First-principles data

Crystal, Symmetry, System, Method, Result
Sr2V0.375Sn0.625O4, I4/mmm, random alloy, r2SCAN+U, average first-neighbour V–O interatomic distance 1.95 Å; average first-neighbour Sn–O interatomic distance 2.04 Å
double perovskite Sr2AlTaO6, Fm-3m, at 300 K, r²SCAN, force from third-order IFCs as % of that from second-order IFCs at classical thermal displacements 12; 100 × τ_4ph⁻¹/τ_total⁻¹ for heat-carrying modes 16; percentage contribution of tunneling to thermal conductivity 8